Computed values

- monoclinic TiTaNbSi6 (P2, No. 3): DFT (r2SCAN) cell volume V 128.9 Å³, number of atoms in the cell 9, volume per atom 14.32 Å³
- monoclinic HfWNiSi3 (Pm, No. 6): DFT (r2SCAN) cell volume V 88.13 Å³, number of formula units Z 1
- orthorhombic RbPaF6 (Cmme, No. 67): r2SCAN+rVV10 volume of the unit cell 590.1 Å³, number of atoms in the cell 32, volume per atom 18.44 Å³
- trigonal CsCaAu3Bi2 (P-3m1, No. 164): r2SCAN+rVV10 volume of the unit cell 257.9 Å³, number of atoms in the cell 7